DFT results

1. thiospinel NiFe2S4: r2SCAN plasma frequency ωp 1.44 eV, square root of the mean-square Fermi velocity 1.78 ×10⁵ m/s, interconnect figure of merit ρλ 46.6 ×10⁻¹⁶ Ω m²
2. CoNi2Pt4Cu (space group P4mm, No. 99): r2SCAN stiffness coefficient c11 392 GPa, stiffness coefficient c12 128 GPa, stiffness coefficient c13 182 GPa, stiffness coefficient c33 286 GPa, stiffness coefficient c44 118 GPa, stiffness coefficient c66 67.5 GPa
3. Ba8AgBi5 (space group I-4, No. 82): r2SCAN+rVV10 shortest Ba–Bi distance 3.48 Å, shortest Ba–Ag distance 3.62 Å
4. Ti3Te2 (space group I4/mmm, No. 139), two-dimensional crystal, layer number N = 1: rVV10 cleaving energy 0.53 J m-2